rhombohedral Ag1 Pt3 (R-3m) | r²SCAN | volume of the unit cell (hexagonal axes, Z = 3): 187.8 Å³
orthorhombic S3 Sn1 Zr1 (Pnma) | r²SCAN | volume of the unit cell (20 atoms): 499.6 Å³
hexagonal La3 Ru7 (P-6m2) | r²SCAN | volume of the unit cell (30 atoms): 556.8 Å³
rhombohedral Er1 N2 Y1 (R-3m) | r2SCAN+rVV10 | volume of the unit cell (hexagonal axes): 171.0 Å³ | number of formula units Z: 3 | volume per atom: 14.25 Å³